First-principles data

With r2SCAN, we obtain for Cu4Au5Ga (P4/mmm) a reflectance at a wavelength of 450 nm of 52 %, a reflectance at a wavelength of 550 nm of 70 %, a reflectance at a wavelength of 633 nm of 81 % and a reflectance at a wavelength of 650 nm of 84 %.
With r2SCAN, we obtain for FeNiRh (I4mm) (remark: elastically unstable) a ρ of 9.65 g cm⁻³.
With r2SCAN, we obtain for Sr2Mg3Al (R-3m) (remark: metallic, and in good metals electrons carry most of the heat) a Pugh's ratio B/G of 1.46, a longitudinal sound velocity vL of 4.81 km s⁻¹, a speed of sound (transverse waves) of 2.88 km s⁻¹, an average sound velocity of 3.18 km s⁻¹, a Debye temperature of 308 K and an amorphous limit of the lattice thermal conductivity of 0.62 W/m-K.
With r2SCAN, we obtain for ordered MnRh₂Ga₀.₅Al₀.₅ (P4/mmm, no. 123) a Vzz at the Al nucleus of 0.13 ×10²¹ V/m², a ηQ(Al) of 0.47, an Al NQCC (absolute value) of 0.447 MHz and a highest ν_NQR(Al) of 0.129 MHz.
With r2SCAN, we obtain for Bi2 F11 La1 (Ibam, no. 72) a ratio of absorption cross-section to particle volume for a small sphere suspended in water at wavelengths of 400 to 700 nm of 2.6 μm²/μm³ and a ratio of absorption cross-section to particle volume for a small sphere suspended in water at wavelengths of 700 to 1350 nm of 20 μm²/μm³.
Calculations on Ca2VO4 (Pbam) with HSE06 yield a computed energy gap of 3.15 eV.
With r2SCAN, we obtain for ordered Hf₀.₅Zr₀.₅Pt₃ (P6₃/mmc, no. 194) a DOS at the Fermi level (SOC included) of 0.10 per eV per atom and a cohesive energy Ec including the spin-orbit interaction of 6.41 eV per atom.
With r2SCAN, we obtain for Ru3 V2 Zr1 (P4/mmm, no. 123) an E_form of -0.40 eV per atom.
With HISS, we obtain for Bi1 F6 Rb1 (112̄0) (R3̄, no. 148) (film thickness 11.7 Å) a surface electron affinity of 6.02 eV.
With HSE06 + SOC, we obtain for the Si₁₋ₓGeₓ (x = 0.375)/Si₁₋ₓGeₓ (x = 0.0625) heterojunction, coherently strained to (110)-oriented Si a conduction-band offset (second layer minus the first layer) of -0.067 eV, a valence-band offset (first layer minus the second layer) of 0.340 eV, a computed band gap of the first layer of 0.795 eV and a computed band gap of the second layer of 1.068 eV.
With MACE-MPA-0 (machine-learned potential), we obtain for Ag_Pd (12-fold site) in La3 Pd5 Si1 (C2/m, no. 12) (1/20 substitution) a substitution energy E_sub of 1.07 eV.
Calculations on Y3Sc5S8 (R-3m) with r2SCAN yield a computed energy gap of 0.00 eV.
With r2SCAN, we obtain for ZrVAt6 (P-31m) a critical temperature for antiferromagnetic order of 37 K, a T_ord (mean field) of 127 K, a Weiss constant θ of -122 K, a total magnon bandwidth W_mag of 23 meV, a spin-wave velocity along the fastest direction of 23 km s⁻¹ and a minimum magnon velocity v_min of 3.7 km s⁻¹.
Calculations on C₂₂H₁₀Br₂F₄ (P1̄, no. 2) with HSE06 yield a computed energy gap of 3.19 eV.
Calculations on Mn3 O8 Pt1 (R3̄m, no. 166) (for T = 300 K) with r2SCAN+U+rVV10 yield an upper cut-off frequency enclosing 50% of the integrated spectral thermal conductivity κ(ω) of 91 cm^-1 and an upper cut-off frequency enclosing 90% of the integrated spectral thermal conductivity κ(ω) of 215 cm^-1.
With MACE-MPA-0 (machine-learned potential), we obtain for B2 Co1 Fe1 (Imm2, no. 44) a frequency of the lowest Γ-point optical mode (negative values denote imaginary frequencies) of 219.3 cm^-1.
With r2SCAN, we obtain for Sc3Pd2Ag3 (P-62m) an E_form of -0.54 eV per atom.
Calculations on Na2ScInI4Br2 (P-1) with HSE06 yield a computed lowest direct band-gap energy E_dir of 2.809 eV.
With r2SCAN with HSE06 band edges, we obtain for Cl on O's site in Cd3(AsO4)2 (P21/c) (site 4e at 0.12 0.56 0.11, in the growth that favours it most) a formation energy at the VBM for charge state +1 of -1.01 eV, a formation energy at the VBM for charge state 0 of 2.32 eV and a formation energy at the VBM for charge state -1 of 5.05 eV.
Calculations on Ge1 Sb1 V1 (I4mm, no. 107) with GW (G0W0@PBEsol) yield a computed energy gap of 0.00 eV.
Calculations on F_Se in Mg6 S5 Se1 (C2/m, no. 12) with r2SCAN with HSE06 band edges yield an E(+/0) - E_VBM of 3.49 eV and an E_CBM - E(+/0) of 0.05 eV.
Calculations on Ti3Mn4Si4 (Immm) with r2SCAN yield an avg. Bader vol. (Ti) of 10.5 Å3, an avg. Bader vol. (Mn) of 12.7 Å3 and an avg. Bader vol. (Si) of 17.3 Å3.
Calculations on Mn1 O4 Ti1 (P2/c, no. 13) with r2SCAN+U yield a computed energy gap of 1.94 eV.
Calculations on V_Nb in Cu1 Nb3 O8 (P2₁/c, no. 14) (site 4e, (x, y, z) = (0.25, 0.75, 0.42), μ limit with the lowest defect E_form) with r2SCAN with HSE06 band edges (remark: further charges may be stable) yield a formation energy at the VBM for charge state -3 of 2.83 eV, a formation energy at the VBM for charge state -4 of 3.15 eV and a formation energy at the VBM for charge state -5 of 4.24 eV.
With evGW0, we obtain for Bi1 Hf2 Na1 O6 (Imm2, no. 44) a computed energy gap of 4.86 eV.
With evGW0@r2SCAN, we obtain for Bi1 In1 O3 (R3̄, no. 148) a computed energy gap of 2.71 eV.
With HSE06, we obtain for LiLuAg (P-62m) an average volume per atom of 21.6 Å3/atom.
Calculations on TlAsO3 (R-3) with HSE06 yield a computed minimum direct band gap of 3.48 eV, a computed Eg (with SOC) of 2.93 eV and a computed SOC-corrected minimum direct gap of 3.32 eV.
With PBEsol, we obtain for the (110) surface of TiAu3Zn2 (P4/mmm) (6.5 Å film) a specific surface energy of 1.26 J/m^2.
Calculations on Cl8 S14 Sn4 W7 (P3, no. 143) with an independent-particle absorption spectrum (r2SCAN+rVV10, shifted to HSE06's gap) yield a computed absorption onset relative to the band gap of 0.10 eV, a birefringence value (Δn) at λ = 589 nm of 0.825 and a refractive index at 589 nm of 3.07.
Calculations on valence-band holes in Ca2 O7 S2 (P1̄, no. 2) with HSE06 + SOC (remark: The holes are so heavy that they may hop rather than move in bands, which the calculation assumes) yield a thermopower S with 1e+18 carriers/cm³ at 600 K of 753 uV/K, a thermopower S with 1e+19 carriers/cm³ at 600 K of 554 uV/K, a thermopower S with 1e+20 carriers/cm³ at 600 K of 356 uV/K and a thermopower S with 1e+21 carriers/cm³ at 600 K of 159 uV/K.
Calculations on a neutral S vacancy (site 4 of 7) in Mo3Re2S7Te3 (Cm) (30-atom cell) with HSE06 yield a computed maximum bandgap in the neighbourhood of the Fermi energy of 0.298 eV and a computed gap between the highest occupied and lowest unoccupied levels of 0.298 eV.